Ti2VRh5 (Pbam) by r2SCAN meta-GGA -> unit cell volume 225.3 Å³, number of formula units Z 2
AgGeSbSe₃ (P2₁/c, No. 14) by r2SCAN meta-GGA -> unit cell volume (Z = 4) 666.7 Å³
Pb₇O₇BBr₃ (C2/c, No. 15) by BEEF-vdW (remark: it relaxed far from the starting structure) -> unit cell volume 3430 Å³, number of atoms in the cell 144, volume per atom 23.82 Å³
rocksalt SrSe (Fm-3m, No. 225) by GGA-PBEsol -> unit cell volume (8 atoms) 238.5 Å³
PdSbAs (Pmn2₁, No. 31) by HSE06 hybrid DFT -> unit cell volume (Z = 2) 125.7 Å³, volume per atom 20.95 Å³
InSe (Cm, No. 8) by r²SCAN+D3(BJ) -> unit cell volume 236.5 Å³, number of atoms in the cell 8
NiAs-type AlAs (P63/mmc) by GGA-PBEsol -> unit cell volume (4 atoms) 72.34 Å³
Be₂NaCsO₃ (P-1, No. 2) by r²SCAN+rVV10 -> unit cell volume (Z = 2) 209.4 Å³, volume per atom 14.96 Å³
Pd₂Ca₂Ge (Fdd2, No. 43) by r2SCAN meta-GGA -> unit cell volume (40 atoms) 857.2 Å³
InSbCl₆ (P312, No. 149) by vdW-DF-cx -> unit cell volume (8 atoms) 228.2 Å³
Zr₅Ge₃ (P6₃/mcm, No. 193) by r2SCAN meta-GGA -> unit cell volume (Z = 2) 317.8 Å³
orthorhombic ScGdO₃ by r²SCAN+D3 -> unit cell volume 247.8 Å³, number of atoms in the cell 20